Calculated properties

At the r2SCAN with HSE06 band edges level, N on O's site in Mg2V2O7 (P-1) (site 2i at 0.29 0.58 0.04, in the growth that favours it most) (remark: further charges may be stable) shows a ΔE_f(q = +1) with the Fermi energy at the VBM of 1.84 eV, a ΔE_f(q = 0) with the Fermi energy at the VBM of 4.25 eV and a ΔE_f(q = -1) with the Fermi energy at the VBM of 6.13 eV. According to DFT-r2SCAN, Sc4IrPt2 (R-3m) has a bulk resistivity times mean free path along the axis where the product is largest of 21.6 ×10⁻¹⁶ Ω m².